First-principles data

* potassium lithium vanadium sulfide KLi₂VS₄ (Ama2): HSE computed Eg (direct) 2.45 eV, computed Eg (with SOC) 2.45 eV
* Y2Cu2O5 (Pna21), (001) surface: r2SCAN+U surface energy σ 1.14 J m-2
* chalcopyrite copper gallium sulfide (I-42d): B3LYP incompressibility 69 GPa [expt.: bulk modulus = 96 GPa (gallite, isothermal, static compression)]
* lanthanum zinc silicide LaZn₂Si₂ (I4/mmm): r²SCAN cell volume per atom 18.6 Å³/atom
* α-zinc metaphosphate (C2/c), n-type carriers: r2SCAN + SOC S (900 K, doping 1e+18 cm⁻³) -541 uV/K, S (900 K, doping 1e+19 cm⁻³) -344 uV/K, S (900 K, doping 1e+20 cm⁻³) -161 uV/K
* Hf₅Ni₂Ir intermetallic (I4/mcm): r²SCAN mean Bader basin volume V_Bader of Hf 15.6 Å^3, mean Bader basin volume V_Bader of Ni 18.6 Å^3, mean Bader basin volume V_Bader of Ir 29.6 Å^3
* PtFe₆Ni₇ intermetallic (P4/mmm): r²SCAN magnetic moment per atom 1.59 μB per atom
* theta-alumina, Si_Al-V_Al: HSE (remark: the host may rearrange around Si_Al–v_Al(0)) pair binding energy for (Si_Al–V_Al)[0] from Si_Al[+1] + V_Al[-1] (energy released on pairing) 0.38 eV
* rubidium protactinium sulfide RbPaS₃ (Pm-3m), V_S center, in the growth that favours it most: r2SCAN+rVV10 with HSE06 band edges (remark: further charges may be stable) formation energy for EF in the middle of the band gap 1.37 eV
* C₇H₅NTe₅ (P-1): r2SCAN+D3(BJ) E_f 0.34 eV per atom
* ScYPtGa (Amm2): GGA-PBEsol lowest optical-branch frequency at the BZ center (negative for an imaginary mode) 94.45 cm⁻¹, electron-phonon coupling strength λ 0.741, electronic mean free path at T = 300 K 2.115 nm
* R-3m Bi2Te2Se(0001) on P63/mmc BN(0001): r2SCAN+rVV10 ideal work of separation 0.27 J m-2, minimum interfacial distance 3.80 Å, interfacial dipole 0.18 eV
* ScAu₂Al intermetallic (P6₃/mmc): r²SCAN crystallographic density Dx 10.58 g/cm³, energy of cohesion 4.37 eV per atom, N(EF) 0.496 per eV per atom
* TlHg2MoF6 (Immm): r2SCAN+U on-site magnetic moment m_Mo 0.54 Bohr magnetons
* magnesium cobalt ruthenium silicide MgCoRuSi (F-43m): r²SCAN incompressibility 171 GPa
* Ni₂BC (Pm): PBEsol+DMFT max. long-lived d moment (PM state) 0.095 Bohr magnetons, maximum equal-time d-shell moment 1.050 Bohr magnetons, ratio of the quasiparticle effective mass to the band mass 1.354
* Ti₂NbBi intermetallic (P4/mmm): r²SCAN Bi 6p orbital occupancy per atom 3.6, Bi 6p-band center vs. EF (occupied states) -3.77 eV
* CsYHgBr6 (P312), at 1 GPa: HISS computed E_gap 3.60 eV
* Ti₂Sn intermetallic (P6₃/mmc), at 12 GPa: PET-MAD-S 1.6 (machine-learned potential) lowest optical-branch frequency at the BZ center (negative for an imaginary mode) 92.48 cm⁻¹
* magnesium vanadium oxide Mg₄VO₅ (C2/m), temperature: 300, mass of: V, mass: 24.3: Boltzmann equation in r2SCAN+U, with V's mass set to 24.3 r2SCAN+U BTE mode-averaged phonon linewidth normalized by frequency at 300 K with mass substitution on one element 0.61 %, off-diagonal fraction of the phonon thermal conductivity at 300 K in an r2SCAN+U BTE calculation with the mass of one atomic species changed 2.12 %, proportion of heat-carrying phonon scattering caused by 4-phonon interactions at 300 K (Peierls-Boltzmann equation, r2SCAN with a Hubbard U correction, one element assigned a different mass) 8.6 %, Λ50 at 300 K (phonon BTE, r2SCAN+U, mass of one element changed) 39.2 nm
* magnesium manganese nickel nitride MgMnNi₂N (P4/mmm): RPA@PBEsol (remark: doubtful: it includes the strain energy of another functional's geometry) E_f -0.14 eV per atom
* Hf₂ZrPtSe₇Te (Pm): r2SCAN+D3(BJ) E_f -1.16 eV per atom
* cubic LaRh₂(100) on cubic RuS₂(100): r2SCAN+rVV10 minimum interfacial distance 2.25 Å, interfacial dipole -1.28 eV
* Mg₂Ag₂In intermetallic (C2/c): r²SCAN Fermi-level density of states 0.25 per eV per atom
* Y₆In₂ON (Fm-3m): r²SCAN (remark: metallic, and in good metals electrons carry most of the heat) K/μ 1.42, longitudinal acoustic velocity 5.37 km s⁻¹, vt 3.23 km s⁻¹, average speed of sound 3.58 km s⁻¹, T_Debye 380 K, theoretical minimum κL 0.84 W/m-K
* FeIF3 (P21/c): r2SCAN+U electron effective mass mn* (density of states) 14 m_e, conduction-band effective DOS at 300 K 1.4e+21 cm^-3, energy separation to the next conduction band of the same spin 0.00 eV, effective hole mass 2.4 m_e, density-of-states mass md* for holes 2.5 m_e, hole effective density of states (Nv) at 300 K 1e+20 cm^-3
* La₃Pt₂N₃P₂ (I4/mmm), on the lattice of La3Ni2N3P2: HSE computed E_gap 0.00 eV
* ordered Ba₀.₂₅Sr₀.₇₅In (P4/mmm): r²SCAN G 19.3 GPa, elastic modulus (E) 47.4 GPa, Poisson coefficient 0.23, crystallographic density Dx 5.13 g/cm³, hydrostatic bulk modulus 29.3 GPa, AU 1.1
* Fe2V2O7 (C2/c): PBEsol+DMFT max. long-lived d moment (PM state) 3.748 Bohr magnetons, maximum equal-time d-shell moment 3.787 Bohr magnetons
* LaLu₂Si₆N₁₁ (P4bm), (110) surface: r²SCAN surface energy σ 2.22 J m-2
* Au₂Zn₈In intermetallic (C2/m): r²SCAN nearest-neighbour spacing d(Zn–Zn) 2.44 Å, distance between the nearest gold and zinc atoms 2.55 Å, distance between the nearest zinc and indium atoms 2.78 Å
* P6/mmm ScB2(11-20) on Fm-3m YN(100): r2SCAN+rVV10 (remark: this method failed a lab check: work of separation) ideal work of separation 1.92 J m-2